Simulation summary

compound & symmetry & functional & ρ × λ (worst axis) [×10⁻¹⁶ Ω m²] \\
\hline
trigonal Ti₃VC₂Sb₂ & P3m1, No. 156 & DFT-r2SCAN & 31.7 \\
rhombohedral MgIr₅ & R32, No. 155 & DFT-r2SCAN & 13.3 \\
tetragonal BaCa₂Ga & P4/mmm, No. 123 & DFT-r2SCAN & 251 \\
triclinic Au₇Sn₅ & P1̄, No. 2 & DFT-r2SCAN & 15.4 \\
hexagonal La₃NiAl₃Ge₂ & P6̄2m, No. 189 & DFT-r2SCAN & 37.5 \\
orthorhombic Ca₃Cu₃Zn & Cmcm, No. 63 & DFT-r2SCAN & 36.0 \\
tetragonal Ca₂Au₃GaAl₄ & P4̄m2, No. 115 & DFT-r2SCAN & 22.9 \\
tetragonal Y₂RuAg₂ & I4/mmm, No. 139 & DFT-r2SCAN & 21.6 \\